First-principles data

In2S2Te (#9) was studied in vdW-DF-cx, where its unit-cell volume equals 587.4 Å³ and its number of atoms in the cell equals 20.
Within TM, Ti2AgCuAl2 (#187) is found to have a unit cell volume (Z = 1) of 92.27 Å³.
Within DFT (r2SCAN), Li3Ti2V2O8 (#12) is found to have a cell volume V of 287.7 Å³ and a number of formula units Z of 2.
Ni2Cu2AlIn2 (Amm2) was studied in DFT (PBEsol), where its unit cell volume equals 390.6 Å³ and its number of atoms in the cell equals 28.
Zn2SnGeN4 (#31) was studied in DFT (r2SCAN), where its volume of the conventional unit cell equals 198.0 Å³ and its number of formula units Z equals 2.
Within r²SCAN+SOC, PtIn2 (Fm-3m) is found to have a volume of the conventional unit cell of 261.5 Å³ and a number of formula units Z of 4.
Within DFT (r2SCAN), Y2PtSi3 (#69) is found to have a unit cell volume of 936.0 Å³, a number of formula units Z of 8 and a volume per atom of 19.50 Å³.
Within PBE+D3(BJ), alpha-magnesium dichloride (#166) is found to have a unit cell volume (hexagonal axes) of 198.9 Å³ and a number of atoms in the cell of 9.
Ag3In4 (#139) was studied in MACE-MPA-0 (machine-learned potential), where its conventional cell volume (14 atoms) equals 319.8 Å³.
Hf4Ta5C6 (#8) was studied in DFT (r2SCAN), where its volume of the conventional unit cell equals 405.0 Å³, its number of formula units Z equals 2 and its volume per atom equals 13.50 Å³.
Zr4GeAsTe4 (#10) was studied in DFT (PBE), where its volume of the unit cell (10 atoms) equals 269.2 Å³.
AuAg2In2 (#107) was studied in DFT (PBEsol), where its volume of the conventional unit cell equals 193.4 Å³ and its number of atoms in the cell equals 10.
ZnSnS2 (#99) was studied in rev-vdW-DF2, where its cell volume V (Z = 1) equals 89.90 Å³.
Within DFT (r2SCAN), PbSnSTe (#11) is found to have a cell volume (Z = 2) of 238.1 Å³.
La3MnSb (#99) was studied in SCAN, where its unit cell volume equals 141.2 Å³ and its number of formula units Z equals 1.
Within DFT (PBE), HfZrN2 (#123) is found to have a unit cell volume of 48.03 Å³ and a number of formula units Z of 1.